{"compound": "tetragonal GaSbTi", "space_group": "P4/nmm, no. 129", "method": "LDA", "conventional cell volume (Z = 2) [Å³]": 109.2}
{"compound": "Nb2C", "space_group": "P-3m1", "method": "vdW-DF2", "volume of the conventional unit cell [Å³]": 44.84, "number of formula units Z": 1}
{"compound": "monoclinic FLa", "space_group": "P2₁/c, no. 14", "method": "r²SCAN", "conventional cell volume (64 atoms) [Å³]": 1447}
{"compound": "Zr3Sn", "space_group": "Pm-3m", "method": "r²SCAN", "cell volume [Å³]": 89.20, "number of formula units Z": 1}
{"compound": "monoclinic CrLi₄O₆Ta", "space_group": "C2, no. 5", "method": "r²SCAN+U", "cell volume [Å³]": 217.4, "number of atoms in the cell": 24, "volume per atom [Å³]": 9.060}
{"compound": "CuAlCOCl4", "space_group": "P-1", "method": "MACE-MPA-0+D3(BJ) (machine-learned potential)", "remark": "doubtful", "unit cell volume (Z = 2) [Å³]": 392.9}
{"compound": "hexagonal Hf₃InP₂", "space_group": "P6₃/mmc, no. 194", "method": "r²SCAN", "volume of the unit cell (Z = 2) [Å³]": 236.5, "volume per atom [Å³]": 19.71}
{"compound": "trigonal CoCuIrNi", "space_group": "P3m1, no. 156", "method": "r²SCAN", "cell volume V [Å³]": 48.66, "number of formula units Z": 1}
{"compound": "hexagonal RhRu₅", "space_group": "P-62m, no. 189", "method": "PET-MAD-S 1.6 (machine-learned potential)", "volume of the conventional unit cell [Å³]": 81.32, "number of atoms in the cell": 6}
{"compound": "PtNiRu2", "space_group": "P4/mmm", "method": "vdW-DF-cx", "unit cell volume [Å³]": 53.05, "number of formula units Z": 1}
{"compound": "rhombohedral MgMn₄Ni₄Pt", "space_group": "R-3m, no. 166", "method": "r²SCAN", "cell volume V (hexagonal axes, Z = 3) [Å³]": 396.6}
{"compound": "monoclinic S₃SnTh", "space_group": "P2₁/m, no. 11", "method": "GGA-PBEsol", "unit cell volume [Å³]": 240.7, "number of atoms in the cell": 10, "volume per atom [Å³]": 24.07}
{"compound": "orthorhombic CuPt₂Zn", "space_group": "Pmmm, no. 47", "method": "TM", "cell volume [Å³]": 54.40, "number of formula units Z": 1}
{"compound": "monoclinic Hg₂Se₄TeZn₃", "space_group": "Cm, no. 8", "method": "r²SCAN", "unit cell volume [Å³]": 531.7, "number of formula units Z": 2}
{"compound": "tetragonal N₂TiZr", "space_group": "P4/mmm, no. 123", "method": "GGA-PBEsol", "unit cell volume [Å³]": 42.76, "number of formula units Z": 1}
{"compound": "hcp Fe", "space_group": "P63/mmc", "method": "r²SCAN", "cell volume [Å³]": 19.72, "number of atoms in the cell": 2}